Calculated properties

Task: estimate the r²SCAN+rVV10 result for Sb2Sc3Te (Immm).
Answer: tellurium 5s occupation number per atom 1.7, occupied Te 5s band center relative to the Fermi level -12.68 eV, tellurium 5p occupation number per atom 4.7 and occupied Te 5p band center relative to the Fermi level -4.30 eV

Q: What does r2SCAN meta-GGA give for BaNiNp2S4 (Cmcm)?
A: The barium 5p occupation number per atom is 6.0, the occupied Ba 5p band center relative to the Fermi level is -13.96 eV, the nickel 3d occupation number per atom is 8.9, the occupied Ni 3d band center relative to the Fermi level is -1.41 eV, the neptunium 6d occupation number per atom is 2.2 and the neptunium 5f occupation number per atom is 4.2.

Task: estimate the r²SCAN+rVV10 result for BaAu4Sb4 (P42/n).
Answer: antimony 5p occupation number per atom 3.6 and occupied Sb 5p band center relative to the Fermi level -3.31 eV

Q: What does r2SCAN meta-GGA give for LaCu2Ga (R-3m)?
A: The lanthanum 5d occupation number per atom is 2.2, the occupied La 5d band center relative to the Fermi level is -2.08 eV, the lanthanum 4f occupation number per atom is 0.2, the occupied La 4f band center relative to the Fermi level is -1.88 eV, the copper 3d occupation number per atom is 9.7 and the occupied Cu 3d band center relative to the Fermi level is -3.41 eV.

Task: estimate the r2SCAN meta-GGA result for CuRuSc4 (P4/mmm).
Answer: scandium 3d occupation number per atom 1.8, occupied Sc 3d band center relative to the Fermi level -1.60 eV, ruthenium 4d occupation number per atom 7.5, occupied Ru 4d band center relative to the Fermi level -2.24 eV, copper 3d occupation number per atom 9.7 and occupied Cu 3d band center relative to the Fermi level -3.47 eV

Task: estimate the r2SCAN meta-GGA result for CoFeHfSn (F-43m).
Answer: tin 5s occupation number per atom 1.3, occupied Sn 5s band center relative to the Fermi level -8.90 eV, tin 5p occupation number per atom 3.1 and occupied Sn 5p band center relative to the Fermi level -4.05 eV

Task: estimate the r2SCAN meta-GGA result for Ca2Mg6Zn (C2/m).
Answer: zinc 3d occupation number per atom 10 and occupied Zn 3d band center relative to the Fermi level -7.23 eV

Q: What does r²SCAN+rVV10 give for C8H8BrNOTe (C2/c)?
A: The carbon 2p occupation number per atom is 2.8, the VBM-referenced center of mass of the occupied C 2p partial DOS is -4.78 eV, the hydrogen 1s occupation number per atom is 0.6, the VBM-referenced center of mass of the occupied H 1s partial DOS is -4.97 eV, the oxygen 2p occupation number per atom is 4.2 and the VBM-referenced center of mass of the occupied O 2p partial DOS is -4.88 eV.

Task: estimate the r²SCAN+rVV10 result for Al2Cl8GaRb (R-3).
Answer: rubidium 4p occupation number per atom 6.0, VBM-referenced center of mass of the occupied Rb 4p partial DOS -9.21 eV, gallium 4s occupation number per atom 2.0, VBM-referenced center of mass of the occupied Ga 4s partial DOS -2.06 eV, gallium 4p occupation number per atom 0.7 and aluminum 3p occupation number per atom 1.5

Q: What does r2SCAN meta-GGA give for CrCuKSe3 (P2_1/m)?
A: The selenium 4p occupation number per atom is 4.8 and the occupied Se 4p band center relative to the Fermi level is -2.68 eV.

Q: What does r2SCAN meta-GGA give for Ag2Ca2Sn (C2/c)?
A: The silver 4d occupation number per atom is 9.9, the occupied Ag 4d band center relative to the Fermi level is -5.35 eV, the tin 5s occupation number per atom is 1.7, the occupied Sn 5s band center relative to the Fermi level is -7.56 eV, the tin 5p occupation number per atom is 4.0 and the occupied Sn 5p band center relative to the Fermi level is -2.28 eV.

Task: estimate the r2SCAN meta-GGA result for CuLa2Pd2 (C2/m).
Answer: lanthanum 5d occupation number per atom 2.1, occupied La 5d band center relative to the Fermi level -2.24 eV, lanthanum 4f occupation number per atom 0.2, occupied La 4f band center relative to the Fermi level -2.21 eV, palladium 4d occupation number per atom 9.3 and occupied Pd 4d band center relative to the Fermi level -3.23 eV

Task: estimate the r²SCAN+rVV10 result for K3Tl2PaSe6 (C2/m).
Answer: potassium 3p occupation number per atom 6.0, occupied K 3p band center relative to the Fermi level -13.75 eV, thallium 6s occupation number per atom 1.6, occupied Tl 6s band center relative to the Fermi level -4.80 eV, thallium 6p occupation number per atom 1.3 and protactinium 6d occupation number per atom 2.8

Q: What does r²SCAN+rVV10 give for GeSe3TeZr (Cmc2_1)?
A: The tellurium 5p occupation number per atom is 4.0, the VBM-referenced center of mass of the occupied Te 5p partial DOS is -3.18 eV, the selenium 4p occupation number per atom is 4.4 and the VBM-referenced center of mass of the occupied Se 4p partial DOS is -3.11 eV.

Q: What does r2SCAN meta-GGA give for Ir2O12Y5 (C2/m)?
A: The yttrium 4d occupation number per atom is 1.1, the VBM-referenced center of mass of the occupied Y 4d partial DOS is -3.71 eV, the iridium 5d occupation number per atom is 6.5, the VBM-referenced center of mass of the occupied Ir 5d partial DOS is -4.13 eV, the oxygen 2p occupation number per atom is 4.9 and the VBM-referenced center of mass of the occupied O 2p partial DOS is -3.65 eV.

Task: estimate the r²SCAN+rVV10 result for MoO3 (Pc).
Answer: molybdenum 4d occupation number per atom 3.3, VBM-referenced center of mass of the occupied Mo 4d partial DOS -4.05 eV, oxygen 2p occupation number per atom 4.7 and VBM-referenced center of mass of the occupied O 2p partial DOS -2.34 eV

Task: estimate the r2SCAN meta-GGA result for CaO7Rb2V2 (P2_1/c).
Answer: rubidium 4p occupation number per atom 6.0, VBM-referenced center of mass of the occupied Rb 4p partial DOS -8.63 eV, vanadium 3d occupation number per atom 3.0, VBM-referenced center of mass of the occupied V 3d partial DOS -2.73 eV, oxygen 2p occupation number per atom 4.9 and VBM-referenced center of mass of the occupied O 2p partial DOS -1.65 eV

Q: What does r²SCAN+rVV10 give for C12H9BBr6MoN4O2 (P-1)?
A: The molybdenum 4d occupation number per atom is 4.9, the VBM-referenced center of mass of the occupied Mo 4d partial DOS is -2.03 eV, the boron 2p occupation number per atom is 2.1, the VBM-referenced center of mass of the occupied B 2p partial DOS is -4.70 eV, the carbon 2p occupation number per atom is 2.5 and the VBM-referenced center of mass of the occupied C 2p partial DOS is -5.34 eV.

Task: estimate the r2SCAN meta-GGA result for MgAu2Ga2 (P63/mmc).
Answer: gold 5d occupation number per atom 9.6, occupied Au 5d band center relative to the Fermi level -5.37 eV, gallium 4s occupation number per atom 1.4, occupied Ga 4s band center relative to the Fermi level -6.12 eV, gallium 4p occupation number per atom 2.3 and occupied Ga 4p band center relative to the Fermi level -3.47 eV

Q: What does r2SCAN meta-GGA give for Ga13Nb5 (Cmmm)?
A: The niobium 4d occupation number per atom is 4.5, the occupied Nb 4d band center relative to the Fermi level is -2.24 eV, the gallium 4s occupation number per atom is 1.0, the occupied Ga 4s band center relative to the Fermi level is -6.66 eV, the gallium 4p occupation number per atom is 2.0 and the occupied Ga 4p band center relative to the Fermi level is -3.86 eV.

Q: What does r2SCAN meta-GGA give for Ga2NbTi2 (P4/mbm)?
A: The titanium 3d occupation number per atom is 2.9, the occupied Ti 3d band center relative to the Fermi level is -1.24 eV, the niobium 4d occupation number per atom is 4.3, the occupied Nb 4d band center relative to the Fermi level is -1.37 eV, the gallium 4s occupation number per atom is 1.1 and the occupied Ga 4s band center relative to the Fermi level is -6.69 eV.

Task: estimate the r²SCAN+rVV10 result for K2PoS2Ti (Cmcm).
Answer: potassium 3p occupation number per atom 6.0, VBM-referenced center of mass of the occupied K 3p partial DOS -14.09 eV, titanium 3d occupation number per atom 2.7, VBM-referenced center of mass of the occupied Ti 3d partial DOS -2.69 eV, polonium 6p occupation number per atom 4.8 and VBM-referenced center of mass of the occupied Po 6p partial DOS -1.39 eV

Q: What does r2SCAN meta-GGA give for Ge2RhSn3Y3 (P-62m)?
A: The yttrium 4d occupation number per atom is 2.1, the occupied Y 4d band center relative to the Fermi level is -2.75 eV, the rhodium 4d occupation number per atom is 8.5, the occupied Rh 4d band center relative to the Fermi level is -2.90 eV, the tin 5s occupation number per atom is 1.4 and the occupied Sn 5s band center relative to the Fermi level is -7.85 eV.

Task: estimate the r2SCAN meta-GGA result for CoGa12La4 (Im-3m).
Answer: lanthanum 5d occupation number per atom 2.5, occupied La 5d band center relative to the Fermi level -2.47 eV, lanthanum 4f occupation number per atom 0.2, occupied La 4f band center relative to the Fermi level -1.44 eV, cobalt 3d occupation number per atom 7.9 and occupied Co 3d band center relative to the Fermi level -1.49 eV

Q: What does r2SCAN meta-GGA give for Bi3NaO10V2 (P1)?
A: The bismuth 6s occupation number per atom is 1.7, the VBM-referenced center of mass of the occupied Bi 6s partial DOS is -8.02 eV, the bismuth 6p occupation number per atom is 1.3, the VBM-referenced center of mass of the occupied Bi 6p partial DOS is -3.64 eV, the vanadium 3d occupation number per atom is 3.0 and the VBM-referenced center of mass of the occupied V 3d partial DOS is -3.40 eV.

Task: estimate the r²SCAN+U result for Ca2ZnFeSi4O12 (C2).
Answer: zinc 3d occupation number per atom 10, VBM-referenced center of mass of the occupied Zn 3d partial DOS -5.67 eV, iron 3d occupation number per atom 6.2, VBM-referenced center of mass of the occupied Fe 3d partial DOS -3.25 eV, silicon 3p occupation number per atom 0.9 and VBM-referenced center of mass of the occupied Si 3p partial DOS -6.76 eV

Q: What does r2SCAN meta-GGA give for Ag3Ga3Sn (P6_3/mmc)?
A: The silver 4d occupation number per atom is 9.8, the occupied Ag 4d band center relative to the Fermi level is -5.18 eV, the gallium 4s occupation number per atom is 1.3, the occupied Ga 4s band center relative to the Fermi level is -5.58 eV, the gallium 4p occupation number per atom is 2.0 and the occupied Ga 4p band center relative to the Fermi level is -3.65 eV.

Task: estimate the r²SCAN+rVV10 result for Ag2I8Sr3 (C2/m).
Answer: silver 4d occupation number per atom 9.9, VBM-referenced center of mass of the occupied Ag 4d partial DOS -2.44 eV, iodine 5p occupation number per atom 5.7 and VBM-referenced center of mass of the occupied I 5p partial DOS -1.29 eV

Q: What does r2SCAN meta-GGA give for IrNa2O3 (C2/m)?
A: The iridium 5d occupation number per atom is 6.8, the occupied Ir 5d band center relative to the Fermi level is -3.45 eV, the oxygen 2p occupation number per atom is 5.0 and the occupied O 2p band center relative to the Fermi level is -4.46 eV.

Q: What does r2SCAN meta-GGA give for Au2BaCa4 (P2_1/m)?
A: The barium 5p occupation number per atom is 6.0, the occupied Ba 5p band center relative to the Fermi level is -14.52 eV, the gold 5d occupation number per atom is 9.8 and the occupied Au 5d band center relative to the Fermi level is -4.80 eV.

Q: What does r²SCAN+rVV10 give for orpiment (As2S3) (P2_1/c)?
A: The arsenic 4s occupation number per atom is 1.8, the VBM-referenced center of mass of the occupied As 4s partial DOS is -10.06 eV, the arsenic 4p occupation number per atom is 2.7, the sulfur 3p occupation number per atom is 4.4 and the VBM-referenced center of mass of the occupied S 3p partial DOS is -2.54 eV.

Q: What does r²SCAN+rVV10 give for C14H13N3O4S2 (P-1)?
A: The nitrogen 2p occupation number per atom is 3.5, the VBM-referenced center of mass of the occupied N 2p partial DOS is -5.14 eV, the sulfur 3p occupation number per atom is 2.6 and the VBM-referenced center of mass of the occupied S 3p partial DOS is -4.84 eV.